| compound | space group | functional | result |
|---|---|---|---|
| La2AgP2O | C2/m | HSE06 | cell volume V (24 atoms) 505.6 Å³ |
| KO3I | P21/m | PBEsol | cell volume V (Z = 2) 188.8 Å³ |
| Ca2GeF8 | C2/m | PBEsol | cell volume V (22 atoms) 284.0 Å³ |
| Ti | Fm-3m | EAM (force field) | cell volume V 71.71 Å³; number of atoms in the cell 4 |
| GaAlNAs | Pmn21 | PBEsol | cell volume V 123.8 Å³; number of formula units Z 2 |
| K2AlF5 | P4/mmm | r2SCAN+rVV10 | cell volume V (8 atoms) 125.2 Å³ |
| PbSn | I-4m2 | r2SCAN | cell volume V 120.1 Å³; number of formula units Z 2 |
| ScRhFeCd | I-4m2 | PBEsol | cell volume V 124.4 Å³; number of formula units Z 2; volume per atom 15.55 Å³ |
| AgCdGaTe3 | Cm | r2SCANh | cell volume V 385.4 Å³; number of atoms in the cell 12 |
| Mg32MnPt16Sn15 | Fmm2 | PBEsol | cell volume V (Z = 4) 4928 Å³ |
| SrRuPF | P4/nmm | PBEsol | cell volume V (Z = 2) 136.7 Å³ |
| NaSr5Sn2Bi | Imm2 | PBE | cell volume V (18 atoms) 763.9 Å³ |